{"formula": "Tl2CaCeSe4", "sg": "P2/m, No. 10", "xc": "r²SCAN+rVV10", "Bader volume averaged over Tl sites [Å3]": 30.9, "Bader volume averaged over Ca sites [Å3]": 13.9, "Bader volume averaged over Ce sites [Å3]": 19.8, "Bader volume averaged over Se sites [Å3]": 34.7}
{"formula": "YRh4Ga2", "sg": "Pnma, No. 62", "xc": "DFT-r2SCAN", "Bader volume averaged over Y sites [Å3]": 13.5, "Bader volume averaged over Rh sites [Å3]": 17.9, "Bader volume averaged over Ga sites [Å3]": 11.9}
{"formula": "HfPd4Pt4", "sg": "I4/mmm, No. 139", "xc": "DFT-r2SCAN", "Bader volume averaged over Hf sites [Å3]": 11.3, "Bader volume averaged over Pd sites [Å3]": 14.9, "Bader volume averaged over Pt sites [Å3]": 17.1}
{"formula": "Co21Ge2B6", "sg": "Fm-3m, No. 225", "xc": "DFT-r2SCAN", "Bader volume averaged over Co sites [Å3]": 10.0, "Bader volume averaged over Ge sites [Å3]": 12.9, "Bader volume averaged over B sites [Å3]": 7.3}
{"formula": "YRhIr2B2", "sg": "Cmmm, No. 65", "xc": "DFT-r2SCAN", "Bader volume averaged over Y sites [Å3]": 13.7, "Bader volume averaged over Rh sites [Å3]": 15.8, "Bader volume averaged over Ir sites [Å3]": 17.8, "Bader volume averaged over B sites [Å3]": 7.3}
{"formula": "CuPS3", "sg": "R-3", "xc": "r²SCAN+rVV10", "Bader volume averaged over Cu sites [Å3]": 11.1, "Bader volume averaged over P sites [Å3]": 10.8, "Bader volume averaged over S sites [Å3]": 24.2}
{"formula": "MgCoP", "sg": "Pnma", "xc": "DFT-r2SCAN", "Bader volume averaged over Mg sites [Å3]": 5.2, "Bader volume averaged over Co sites [Å3]": 13.4, "Bader volume averaged over P sites [Å3]": 20.3}
{"formula": "Rb4As2Se5", "sg": "Cm, No. 8", "xc": "r²SCAN+rVV10", "Bader volume averaged over Rb sites [Å3]": 29.2, "Bader volume averaged over As sites [Å3]": 28.9, "Bader volume averaged over Se sites [Å3]": 41.8}